With a learned potential, quasi-harmonic to first order, on a structure that the potential relaxed and DFT didn't, we obtain for orthorhombic CePdGe [No. 62] an αL (directional avg., 300 K, ML potential) of 13.9 10⁻⁶/K, a thermodynamic Grüneisen parameter at 300 K computed with a machine-learned interatomic potential of 2.02, an αV KT (300 K, ML potential) of 3.93 MPa/K, a linear thermal expansion coefficient along the a axis at 300 K from a machine-learning potential of 25.6 10⁻⁶/K, a coefficient of thermal expansion in the b direction at 300 K calculated with a machine learning interatomic potential of 9.1 10⁻⁶/K and an axial thermal expansivity (1/c)(dc/dT) at 300 K from an ML potential of 6.9 10⁻⁶/K.